DFT results

BaNiO₃ (P6₃mc, no. 186), -3% uniaxial strain parallel to [112̄0]
functional: HSE06+BSE
energy of the lowest bright exciton: 2.691 eV